Simulation summary

| formula | symmetry | theory | remark | bulk over shear modulus | longitudinal sound speed [km/s] | transverse sound speed [km/s] | mean sound speed [km/s] | Debye temperature [K] | minimum lattice thermal conductivity [W/(m K)] | experiment |
|---|---|---|---|---|---|---|---|---|---|---|
| Fe2(HPO3)F2 | Pnma | r²SCAN+U | - | 2.13 | 5.78 | 3.10 | 3.46 | 460 | 1.3 | - |
| Ti5NiPd4 | P4/mmm | r²SCAN | metallic, and in good metals electrons carry most of the heat | 2.85 | 5.45 | 2.66 | 2.99 | 361 | 0.98 | - |
| Hf2ZrTaCo8 | R3m | r²SCAN | metallic, and in good metals electrons carry most of the heat | 2.25 | 5.20 | 2.75 | 3.07 | 384 | 1.0 | - |
| Tc2Al | I4/mmm | r²SCAN | metallic, and in good metals electrons carry most of the heat | 1.84 | 6.90 | 3.87 | 4.31 | 534 | 1.4 | - |
| Ca2ZrPt4Ga3 | P-4m2 | r²SCAN | metallic, and in good metals electrons carry most of the heat | 3.46 | 4.05 | 1.85 | 2.08 | 231 | 0.60 | - |
| HfMn4In | F-43m | r²SCAN | metallic, and in good metals electrons carry most of the heat | 0.95 | 4.13 | 2.73 | 2.99 | 353 | 0.84 | - |
| Y6As3PS2 | C2/m | r²SCAN | metallic, and in good metals electrons carry most of the heat | 1.45 | 5.75 | 3.44 | 3.81 | 398 | 0.86 | - |
| AgSn2SbSe4 | P2/m | r²SCAN+rVV10 | metallic, and in good metals electrons carry most of the heat | 2.62 | 3.79 | 1.91 | 2.14 | 218 | 0.50 | - |
| monoclinic manganese metagermanate | - | r²SCAN+U | - | 2.28 | 6.12 | 3.22 | 3.60 | 469 | 1.3 | MnGeO3 (ilmenite structure, R-3): longitudinal speed of sound = 6.96 km/s (polycrystal), transverse speed of sound = 3.61 km/s (polycrystal); MnGeO3 (orthopyroxene (enstatite type), Pbca): Debye temperature = 230 K (calorimetric, from heat capacity between 15.6 and 29 K) |
| ordered La2In0.5Ga0.5 | C2/m | r²SCAN | metallic, and in good metals electrons carry most of the heat | 1.68 | 3.20 | 1.84 | 2.05 | 194 | 0.39 | - |
| Mg2IrSi | P63/mmc | r²SCAN | metallic, and in good metals electrons carry most of the heat | 1.51 | 5.72 | 3.39 | 3.75 | 438 | 1.1 | - |
| GdMnB4 | Pbam | r²SCAN | metallic, and in good metals electrons carry most of the heat | 1.01 | 7.85 | 5.13 | 5.62 | 780 | 2.2 | - |